First-principles data

r2SCAN+rVV10 run on TlLaSiSe4 [P21/m] finished: electrons per atom (filled shells, Si 3p) = 2.3, electrons per atom (filled shells, Se 4p) = 4.5, band centre from the valence band top (filled shells, Se 4p) = -1.93 eV
r2SCAN+rVV10 run on Ba2HfTe4 [P21/m] finished: electrons per atom (filled shells, Ba 5p) = 6.0, band centre from the valence band top (filled shells, Ba 5p) = -13.10 eV, electrons per atom (filled shells, Hf 5d) = 2.9, electrons per atom (filled shells, Te 5s) = 1.8, band centre from the valence band top (filled shells, Te 5s) = -10.00 eV, electrons per atom (filled shells, Te 5p) = 4.9
r²SCAN run on CoIrGe4 [P4/mmm] finished: electrons per atom (filled shells, Co 3d) = 8.0, band centre from the Fermi level (filled shells, Co 3d) = -1.67 eV, electrons per atom (filled shells, Ir 5d) = 8.1, band centre from the Fermi level (filled shells, Ir 5d) = -3.16 eV, electrons per atom (filled shells, Ge 4s) = 1.4, band centre from the Fermi level (filled shells, Ge 4s) = -8.98 eV
r²SCAN run on K4Pa3UN8 [R-3m] finished: electrons per atom (filled shells, U 6d) = 1.8, band centre from the valence band top (filled shells, U 6d) = -3.26 eV, electrons per atom (filled shells, U 5f) = 2.7, band centre from the valence band top (filled shells, U 5f) = -1.36 eV, electrons per atom (filled shells, N 2p) = 3.9, band centre from the valence band top (filled shells, N 2p) = -2.62 eV
r²SCAN run on NbGa [Cmcm] finished: electrons per atom (filled shells, Nb 4d) = 4.3, band centre from the Fermi level (filled shells, Nb 4d) = -2.21 eV, electrons per atom (filled shells, Ga 4s) = 0.9, band centre from the Fermi level (filled shells, Ga 4s) = -7.50 eV, electrons per atom (filled shells, Ga 4p) = 2.2, band centre from the Fermi level (filled shells, Ga 4p) = -3.42 eV
r²SCAN run on CaMgIn2 [P4/mmm] finished: electrons per atom (filled shells, In 5s) = 1.5, band centre from the Fermi level (filled shells, In 5s) = -5.39 eV, electrons per atom (filled shells, In 5p) = 2.8, band centre from the Fermi level (filled shells, In 5p) = -2.37 eV
r²SCAN run on TaFeNiAl [F-43m] finished: electrons per atom (filled shells, Ta 5d) = 4.1, band centre from the Fermi level (filled shells, Ta 5d) = -3.04 eV, electrons per atom (filled shells, Fe 3d) = 7.0, band centre from the Fermi level (filled shells, Fe 3d) = -1.85 eV, electrons per atom (filled shells, Ni 3d) = 8.7, band centre from the Fermi level (filled shells, Ni 3d) = -2.93 eV
r²SCAN run on BaGeTeO6 [P-6c2] finished: electrons per atom (filled shells, Te 5s) = 0.7, band centre from the valence band top (filled shells, Te 5s) = -9.09 eV, electrons per atom (filled shells, Te 5p) = 1.3, band centre from the valence band top (filled shells, Te 5p) = -4.72 eV, electrons per atom (filled shells, O 2p) = 5.1, band centre from the valence band top (filled shells, O 2p) = -1.94 eV
r²SCAN run on La2CrPdAs2O2 [P-4m2] finished: electrons per atom (filled shells, La 5d) = 1.4, band centre from the Fermi level (filled shells, La 5d) = -4.27 eV, electrons per atom (filled shells, La 4f) = 0.2, band centre from the Fermi level (filled shells, La 4f) = -3.37 eV, electrons per atom (filled shells, Cr 3d) = 5.0, band centre from the Fermi level (filled shells, Cr 3d) = -2.20 eV
r²SCAN run on AuSc6Se3S2 [C2/m] finished: electrons per atom (filled shells, S 3p) = 4.8, band centre from the Fermi level (filled shells, S 3p) = -5.42 eV
r²SCAN run on CuZn7 [Fm-3m] finished: electrons per atom (filled shells, Cu 3d) = 9.8, band centre from the Fermi level (filled shells, Cu 3d) = -3.59 eV, electrons per atom (filled shells, Zn 3d) = 10, band centre from the Fermi level (filled shells, Zn 3d) = -8.10 eV
r²SCAN run on BaZn3Ga4 [P4/mmm] finished: electrons per atom (filled shells, Ba 5p) = 6.0, band centre from the Fermi level (filled shells, Ba 5p) = -13.37 eV, electrons per atom (filled shells, Zn 3d) = 9.9, band centre from the Fermi level (filled shells, Zn 3d) = -7.47 eV, electrons per atom (filled shells, Ga 4s) = 1.4, band centre from the Fermi level (filled shells, Ga 4s) = -5.80 eV
r²SCAN run on BaY5Zn6 [Cmmm] finished: electrons per atom (filled shells, Ba 5p) = 5.9, band centre from the Fermi level (filled shells, Ba 5p) = -13.64 eV, electrons per atom (filled shells, Y 4d) = 2.5, band centre from the Fermi level (filled shells, Y 4d) = -1.70 eV, electrons per atom (filled shells, Zn 3d) = 9.9, band centre from the Fermi level (filled shells, Zn 3d) = -7.22 eV
r²SCAN run on zinc-blende MnS finished: electrons per atom (filled shells, Mn 3d) = 5.3, band centre from the valence band top (filled shells, Mn 3d) = -2.24 eV, electrons per atom (filled shells, S 3p) = 5.1, band centre from the valence band top (filled shells, S 3p) = -2.89 eV
r²SCAN run on Sc4AgInGa2 [R-3m] finished: electrons per atom (filled shells, In 5p) = 2.4, band centre from the Fermi level (filled shells, In 5p) = -2.72 eV, electrons per atom (filled shells, Ga 4s) = 1.3, band centre from the Fermi level (filled shells, Ga 4s) = -6.57 eV, electrons per atom (filled shells, Ga 4p) = 2.7, band centre from the Fermi level (filled shells, Ga 4p) = -2.41 eV
r2SCAN+rVV10 run on C16H16O5S [P-1] finished: electrons per atom (filled shells, S 3p) = 1.4, band centre from the valence band top (filled shells, S 3p) = -7.19 eV
r2SCAN+rVV10 run on CsAgHfS3 [P21/m] finished: electrons per atom (filled shells, Cs 5p) = 6.0, band centre from the valence band top (filled shells, Cs 5p) = -8.48 eV, electrons per atom (filled shells, Ag 4d) = 9.7, band centre from the valence band top (filled shells, Ag 4d) = -4.06 eV, electrons per atom (filled shells, Hf 5d) = 2.6, electrons per atom (filled shells, S 3p) = 4.8
r2SCAN+rVV10 run on Ba(OH)2·H2O [Pmc21] finished: electrons per atom (filled shells, Ba 5p) = 5.9, band centre from the valence band top (filled shells, Ba 5p) = -9.85 eV, electrons per atom (filled shells, O 2p) = 5.2, band centre from the valence band top (filled shells, O 2p) = -2.13 eV, electrons per atom (filled shells, H 1s) = 0.3, band centre from the valence band top (filled shells, H 1s) = -5.50 eV
r²SCAN run on CsMgAlF6 [Imma] finished: electrons per atom (filled shells, Cs 5p) = 5.9, band centre from the valence band top (filled shells, Cs 5p) = -4.38 eV, electrons per atom (filled shells, Al 3p) = 0.5, band centre from the valence band top (filled shells, Al 3p) = -3.54 eV, electrons per atom (filled shells, F 2p) = 5.8, band centre from the valence band top (filled shells, F 2p) = -1.72 eV
r²SCAN run on Ag2Au3 [I4/mmm] finished: electrons per atom (filled shells, Ag 4d) = 9.9, band centre from the Fermi level (filled shells, Ag 4d) = -4.66 eV, electrons per atom (filled shells, Au 5d) = 9.8, band centre from the Fermi level (filled shells, Au 5d) = -4.32 eV
r²SCAN run on La2Cu3Ga4Sn [P-4m2] finished: electrons per atom (filled shells, Sn 5p) = 2.7, band centre from the Fermi level (filled shells, Sn 5p) = -3.75 eV
r²SCAN run on K4PaTa3O12 [Im-3m] finished: electrons per atom (filled shells, K 3p) = 6.0, band centre from the valence band top (filled shells, K 3p) = -11.40 eV, electrons per atom (filled shells, Pa 6d) = 1.7, band centre from the valence band top (filled shells, Pa 6d) = -3.42 eV, electrons per atom (filled shells, Pa 5f) = 1.5, band centre from the valence band top (filled shells, Pa 5f) = -2.14 eV
r²SCAN run on Zr5PdSb3 [P63/mcm] finished: electrons per atom (filled shells, Sb 5p) = 3.6, band centre from the Fermi level (filled shells, Sb 5p) = -3.67 eV
r²SCAN run on Y2RhSn [P21/m] finished: electrons per atom (filled shells, Sn 5p) = 3.1, band centre from the Fermi level (filled shells, Sn 5p) = -2.31 eV
r²SCAN run on ThPaN3 [Pnma] finished: electrons per atom (filled shells, Pa 5f) = 1.6, band centre from the valence band top (filled shells, Pa 5f) = -1.57 eV, electrons per atom (filled shells, N 2p) = 3.8, band centre from the valence band top (filled shells, N 2p) = -2.04 eV
r²SCAN run on Ag2SeF6 [C2/m] finished: electrons per atom (filled shells, Ag 4d) = 9.9, band centre from the valence band top (filled shells, Ag 4d) = -1.36 eV, electrons per atom (filled shells, Se 4p) = 1.7, band centre from the valence band top (filled shells, Se 4p) = -7.42 eV, electrons per atom (filled shells, F 2p) = 5.5, band centre from the valence band top (filled shells, F 2p) = -4.49 eV
r2SCAN+rVV10 run on Bi16Te3 [R-3m] finished: electrons per atom (filled shells, Bi 6s) = 1.9, band centre from the Fermi level (filled shells, Bi 6s) = -10.94 eV, electrons per atom (filled shells, Bi 6p) = 3.0, band centre from the Fermi level (filled shells, Bi 6p) = -2.76 eV, electrons per atom (filled shells, Te 5s) = 1.9, band centre from the Fermi level (filled shells, Te 5s) = -11.58 eV
r2SCAN+rVV10 run on Cr2GeVTe6 [R3] finished: electrons per atom (filled shells, Cr 3d) = 4.9, band centre from the Fermi level (filled shells, Cr 3d) = -2.27 eV, electrons per atom (filled shells, Ge 4s) = 1.7, band centre from the Fermi level (filled shells, Ge 4s) = -7.72 eV, electrons per atom (filled shells, Ge 4p) = 2.3, electrons per atom (filled shells, V 3d) = 3.8
r²SCAN run on Y2ScAs3 [P-3m1] finished: electrons per atom (filled shells, Y 4d) = 1.9, electrons per atom (filled shells, Sc 3d) = 1.7, electrons per atom (filled shells, As 4s) = 1.5, band centre from the Fermi level (filled shells, As 4s) = -10.46 eV, electrons per atom (filled shells, As 4p) = 4.0, band centre from the Fermi level (filled shells, As 4p) = -2.38 eV
r2SCAN+rVV10 run on C7H6N4O4 [P-1] finished: electrons per atom (filled shells, N 2p) = 2.7, band centre from the valence band top (filled shells, N 2p) = -6.75 eV
r²SCAN run on La3Au2Ga4 [C2/m] finished: electrons per atom (filled shells, Ga 4s) = 1.1, band centre from the Fermi level (filled shells, Ga 4s) = -6.49 eV, electrons per atom (filled shells, Ga 4p) = 2.2, band centre from the Fermi level (filled shells, Ga 4p) = -2.41 eV
r²SCAN run on Ba3PtAg [Cmmm] finished: electrons per atom (filled shells, Ba 5p) = 6.0, band centre from the Fermi level (filled shells, Ba 5p) = -14.32 eV, electrons per atom (filled shells, Pt 5d) = 9.5, band centre from the Fermi level (filled shells, Pt 5d) = -3.06 eV, electrons per atom (filled shells, Ag 4d) = 9.9, band centre from the Fermi level (filled shells, Ag 4d) = -4.77 eV